## intermetallic VZn (P2$_{1}$/m)
r²SCAN results
mean atoms-in-molecules (AIM) charge on V: 0.35 e
mean atoms-in-molecules (AIM) charge on Zn: -0.35 e

## CsAgPaS$_{3}$ (cesium silver protactinium sulfide) (Cmcm)
r2SCAN+rVV10 results
mean atoms-in-molecules (AIM) charge on Cs: 0.82 e
mean atoms-in-molecules (AIM) charge on Ag: 0.28 e
mean atoms-in-molecules (AIM) charge on Pa: 2.21 e
mean atoms-in-molecules (AIM) charge on S: -1.10 e

## Cs$_{5}$I$_{4}$F (I4)
r2SCAN+rVV10 results
mean atoms-in-molecules (AIM) charge on Cs: 0.82 e
mean atoms-in-molecules (AIM) charge on I: -0.81 e
mean atoms-in-molecules (AIM) charge on F: -0.89 e

## Ba3UTe7 (Imm2)
r2SCAN+rVV10 results
mean atoms-in-molecules (AIM) charge on Ba: 1.39 e
mean atoms-in-molecules (AIM) charge on U: 1.79 e
mean atoms-in-molecules (AIM) charge on Te: -0.85 e

## Li$_{2}$AgBiF$_{6}$ (lithium silver bismuth fluoride) (R3)
r²SCAN results
mean atoms-in-molecules (AIM) charge on Li: 0.92 e
mean atoms-in-molecules (AIM) charge on Ag: 0.79 e
mean atoms-in-molecules (AIM) charge on Bi: 2.22 e
mean atoms-in-molecules (AIM) charge on F: -0.81 e

## DyOsB$_{4}$ (dysprosium osmium boride) (Pbam)
r²SCAN results
mean atoms-in-molecules (AIM) charge on Dy: 1.72 e
mean atoms-in-molecules (AIM) charge on Os: -0.07 e
mean atoms-in-molecules (AIM) charge on B: -0.41 e

## SrNi6Ga4 (P-6m2)
r²SCAN results
mean atoms-in-molecules (AIM) charge on Sr: 1.32 e
mean atoms-in-molecules (AIM) charge on Ni: -0.27 e
mean atoms-in-molecules (AIM) charge on Ga: 0.07 e

## Ag$_{2}$ScO$_{4}$ (silver scandium oxide) (C2/c)
r²SCAN results
mean atoms-in-molecules (AIM) charge on Ag: 0.99 e
mean atoms-in-molecules (AIM) charge on Sc: 2.15 e
mean atoms-in-molecules (AIM) charge on O: -1.04 e